Computed values

According to PBEsol, Sr3NbFe2S9 in P-3m1, trigonal has a cell volume (15 atoms) of 300.2 Å³ and a volume per atom of 20.01 Å³. At the PBE level, cubic indium monophosphide in F-43m, cubic shows a unit-cell volume (Z = 4) of 211.8 Å³ and a volume per atom of 26.47 Å³. At the LDA level, AgAsO3 in C2/m, monoclinic shows a cell volume V (Z = 4) of 235.9 Å³. According to PET-OMAD-S (machine-learned potential), In2Al3AsSb4 in R3m, rhombohedral has a cell volume (hexagonal axes, 30 atoms) of 897.3 Å³. According to LDA, ScBiS in P4/nmm, tetragonal has a unit cell volume (Z = 2) of 135.7 Å³. At the PBEsol level, BaV2SnO6 in P4/mmm, tetragonal (remark: doubtful) shows a unit-cell volume (10 atoms) of 115.2 Å³. At the PBE level, TaNb2CN2 in Immm, orthorhombic shows a unit cell volume of 131.6 Å³ and a number of formula units Z of 2. At the PBEsol level, NaBrF2 in P63/mmc shows a volume of the unit cell (8 atoms) of 146.3 Å³. According to r2SCAN, TaS2Cl2 in C2/m, monoclinic has a volume of the conventional unit cell (20 atoms) of 458.0 Å³ and a volume per atom of 22.90 Å³. According to r2SCAN, YBi2Cu3O3Se3 in Pmmn, orthorhombic has a volume of the unit cell of 406.8 Å³ and a number of formula units Z of 2. According to r2SCAN, Ti2CN in Cmmm, orthorhombic has a cell volume V (Z = 6) of 235.8 Å³. According to mBEEF, CsRbThSrS4 in P2/m, monoclinic has a conventional cell volume (8 atoms) of 256.0 Å³ and a volume per atom of 32.00 Å³. According to PBEsol, at 300 K with vibrations, on the crystal relaxed again in that, spessartine garnet Mn3Al2Si3O12 has a unit-cell volume of 1581 Å³ and a number of atoms in the cell of 160. According to r2SCAN, V6WPd in Pmmm, orthorhombic has a cell volume V of 109.5 Å³ and a number of formula units Z of 1. According to SG4, ZnSn4SeTe4 in I4mm has a unit cell volume (Z = 2) of 561.6 Å³. According to EAM (force field), Fe2Ni5 in C2/c, monoclinic has a unit cell volume of 313.4 Å³ and a number of formula units Z of 4. At the r²SCAN0 level, rock-salt lithium bromide shows a volume of the conventional unit cell of 163.3 Å³ and a number of atoms in the cell of 8. At the r²SCAN+rVV10 level, GeTiN2O in I4mm, tetragonal shows a unit cell volume (10 atoms) of 137.6 Å³. At the r2SCAN level, K4BeAsP in R3m, rhombohedral shows a cell volume (hexagonal axes, Z = 3) of 698.5 Å³ and a volume per atom of 33.26 Å³. At the PET-OMat-S (machine-learned potential) level, inverse perovskite Lu3InN shows a unit cell volume of 102.6 Å³, a number of atoms in the cell of 5 and a volume per atom of 20.52 Å³. According to LDA, γ''-iron mononitride has a unit cell volume of 71.81 Å³ and a number of atoms in the cell of 8. At the PBE+U level, GdNiSi3 in P2/m, monoclinic shows a unit cell volume (10 atoms) of 166.7 Å³ and a volume per atom of 16.67 Å³. At the LDA level, ScAlO3 in Pm-3m shows a unit cell volume (5 atoms) of 45.18 Å³. At the LDA level, bcc elemental tantalum shows a cell volume V of 34.59 Å³ and a number of atoms in the cell of 2. At the r2SCAN level, SbGa3Se4Te2 in Cm shows a conventional cell volume (20 atoms) of 598.4 Å³. At the r2SCAN level, Sc2Nb2AlC2Cl in P-6m2, hexagonal shows a unit cell volume of 118.9 Å³ and a number of atoms in the cell of 8. According to r²SCAN+rVV10, La2BiO2 in Ibam has a unit cell volume of 939.2 Å³ and a number of formula units Z of 8. According to r2SCAN, CaAl2SiO6 in C2 has a cell volume V (40 atoms) of 420.8 Å³. According to r2SCAN, Zr3Fe3NiGe2 in P-62m, hexagonal has a unit-cell volume (9 atoms) of 144.1 Å³. According to HSE06, BaCuGe3 in I4mm, tetragonal has a cell volume of 212.6 Å³ and a number of atoms in the cell of 10. At the rVV10 level, CoAsO4 in C2/m shows a unit cell volume of 128.3 Å³ and a number of atoms in the cell of 12. According to r2SCAN, Ag2HgGeTe4 in I-42m, tetragonal has a unit cell volume (16 atoms) of 516.6 Å³.